Simulation summary

We ran r²SCAN on intermetallic BaAuGa (P213) and found that its wavelength (dip in reflectance) is 400 nm and its reflectance (dip in reflectance) is 45 %.
We ran r²SCAN on La4Pt3Au (Pmm2) and found that its wavelength (dip in reflectance) is 540 nm and its reflectance (dip in reflectance) is 37 %.
We ran r²SCAN on intermetallic Ta7Mo (C2/m) and found that its wavelength (dip in reflectance) is 530 nm and its reflectance (dip in reflectance) is 45 %.
When Ca2LaYS4 (P2/m) is calculated with r²SCAN, the wavelength (dip in reflectance) is 460 nm and the reflectance (dip in reflectance) is 7 %.
When Y5BTe4 (I4) is calculated with r2SCAN+rVV10, the wavelength (dip in reflectance) is 610 nm and the reflectance (dip in reflectance) is 26 %.
We ran r²SCAN on Ca5Pd2Sb (I4/mcm) and found that its wavelength (dip in reflectance) is 470 nm and its reflectance (dip in reflectance) is 36 %.
When ordered Ba0.5Ca0.5Sn2 (F-43m) is calculated with r²SCAN, the wavelength (dip in reflectance) is 420 nm and the reflectance (dip in reflectance) is 53 %.
When SrNi3Zn2 (P6/mmm) is calculated with r²SCAN, the wavelength (dip in reflectance) is 460 nm and the reflectance (dip in reflectance) is 42 %.
We ran r²SCAN on intermetallic CaCuIn2 (Cmcm) and found that its wavelength (dip in reflectance) is 660 nm and its reflectance (dip in reflectance) is 55 %.
We ran r²SCAN on the magnesium iridium zinc silicide MgIrZnSi (P63mc) and found that its wavelength (dip in reflectance) is 530 nm and its reflectance (dip in reflectance) is 45 %.
When intermetallic ZrTiGa (P63/mmc) is calculated with r²SCAN, the wavelength (dip in reflectance) is 410 nm and the reflectance (dip in reflectance) is 46 %.
When the titanium rhodium germanide Ti4Rh7Ge6 (Im-3m) is calculated with r²SCAN, the wavelength (dip in reflectance) is 530 nm and the reflectance (dip in reflectance) is 52 %.
When Y4Sn2N (I4/mmm) is calculated with r²SCAN, the wavelength (dip in reflectance) is 430 nm and the reflectance (dip in reflectance) is 33 %.
We ran r²SCAN on intermetallic ScTiCo4 (F-43m) and found that its wavelength (dip in reflectance) is 470 nm and its reflectance (dip in reflectance) is 56 %.
When the scandium palladium telluride Sc6PdTe2 (P-62m) is calculated with r²SCAN, the wavelength (dip in reflectance) is 500 nm and the reflectance (dip in reflectance) is 37 %.
We ran r²SCAN on the hafnium tin carbide Hf6SnC (R-3) and found that its wavelength (dip in reflectance) is 460 nm and its reflectance (dip in reflectance) is 46 %.
We ran r²SCAN on intermetallic ZrZn5 (P6/mmm) and found that its wavelength (dip in reflectance) is 430 nm and its reflectance (dip in reflectance) is 42 %.
When intermetallic Sr3Ag2Au4 (C2/m) is calculated with r²SCAN, the wavelength (dip in reflectance) is 690 nm and the reflectance (dip in reflectance) is 48 %.
We ran r2SCAN+rVV10 on the cesium ytterbium aluminum selenide CsYbAlSe3 (Cmcm) and found that its wavelength (dip in reflectance) is 660 nm and its reflectance (dip in reflectance) is 15 %.
We ran r²SCAN on the sodium copper selenide Na2CuSe2 (Cmc21) and found that its wavelength (dip in reflectance) is 460 nm and its reflectance (dip in reflectance) is 5 %.
We ran r²SCAN on LaNiPdGa (P-6m2) and found that its wavelength (dip in reflectance) is 670 nm and its reflectance (dip in reflectance) is 48 %.
When intermetallic CeAu3Al7 (R-3c) is calculated with r²SCAN, the wavelength (dip in reflectance) is 420 nm and the reflectance (dip in reflectance) is 54 %.
We ran r²SCAN on Sc8P3OS4 (R-3m) and found that its wavelength (dip in reflectance) is 610 nm and its reflectance (dip in reflectance) is 17 %.
When intermetallic Mg4PdSn3 (P4/mmm) is calculated with r²SCAN, the wavelength (dip in reflectance) is 420 nm and the reflectance (dip in reflectance) is 59 %.
We ran r2SCAN+rVV10 on intermetallic CaPtBi (F-43m) and found that its wavelength (dip in reflectance) is 610 nm and its reflectance (dip in reflectance) is 26 %.
We ran r²SCAN on the lanthanum iridium palladium arsenide La2Ir3PdAs4 (P-4m2) and found that its wavelength (dip in reflectance) is 510 nm and its reflectance (dip in reflectance) is 36 %.
When BaPt2Ga (P63/mmc) is calculated with r²SCAN, the wavelength (dip in reflectance) is 440 nm and the reflectance (dip in reflectance) is 37 %.
We ran r²SCAN on PtGaGe (F-43m) and found that its wavelength (dip in reflectance) is 490 nm and its reflectance (dip in reflectance) is 49 %.
When Mg3Ni (P42/mnm) is calculated with r²SCAN, the wavelength (dip in reflectance) is 630 nm and the reflectance (dip in reflectance) is 57 %.
When Y3MgN (R-3c) is calculated with r²SCAN, the wavelength (dip in reflectance) is 570 nm and the reflectance (dip in reflectance) is 42 %.
When Zr2PN (P63/mmc) is calculated with r²SCAN, the wavelength (dip in reflectance) is 520 nm and the reflectance (dip in reflectance) is 49 %.
When Ba2NiZn4 (I4/mmm) is calculated with r²SCAN, the wavelength (dip in reflectance) is 560 nm and the reflectance (dip in reflectance) is 40 %.